Simulation summary

Cs2ZrGe3O9 in P63/m was studied in r2SCAN, where its r2SCAN gap without the coupling equals 4.53 eV. Within r2SCAN+rVV10 with HSE06 band edges, a fluorine monovacancy (V(F)) in SrSbS2F in P-1, triclinic (2i site, fractional coordinates 0.0, 0.25, 1.0, growth regime where this defect forms most readily) is found to have a formation energy with Fermi level at valence band top (charge +1) of -0.89 eV and a formation energy with Fermi level at valence band top (charge 0) of 1.13 eV. Within r2SCAN+rVV10, Rh5Ta3 in Cmmm, orthorhombic is found to have a volume of 15 Å³ per atom. AlCoIrSc in F-43m, cubic was studied in r2SCAN, where its formation energy equals -0.8 eV per atom. Within r2SCAN+U, ZnWO3 in C2/m is found to have an energy above competing phases of 89 meV/atom. PtSe2 on MoSTe was studied in HSE06 with r2SCAN's spin-orbit shift, where its theoretical lower sheet's gap equals 1.49 eV and its theoretical upper sheet's gap equals 1.74 eV. Within r2SCAN, Al2InPt9 in P4/mmm, tetragonal is found to have a colour CIELAB (L*) of 84, a colour CIELAB (a*) of -2, a colour CIELAB (b*) of -2 and a colour CIELAB (C*) of 3. Within r2SCAN+rVV10, PaHIBr in R3m, rhombohedral is found to have an electrons per atom (filled shells, I 5p) of 5.0, a band centre from the Fermi level (filled shells, I 5p) of -4.49 eV, an electrons per atom (filled shells, Br 4p) of 5.2 and a band centre from the Fermi level (filled shells, Br 4p) of -5.31 eV. Pu4CaO12 in C2/m, monoclinic was studied in r2SCAN+U, where its volume equals 16 Å³ per atom. Within r2SCAN, W2AcRbO8 in C2/m, monoclinic is found to have an energy above hull of 0.0 meV/atom, a cohesive energy of 6.36 eV/atom, a density of 7.26 g/cm³ and a formation energy with spin-orbit coupling of -2.768 eV/atom. Within r2SCAN, Zn2La3Sb3O14 in R-3m, rhombohedral (remark: has imaginary modes; without LO-TO splitting) is found to have a highest zone-center phonon of 748 cm⁻¹. Zn2Cu2IrNi2 in C2/m, monoclinic was studied in r2SCAN, where its nearest neighbours (Cu–Zn) equals 2.53 Å and its nearest neighbours (Ni–Ir) equals 2.53 Å.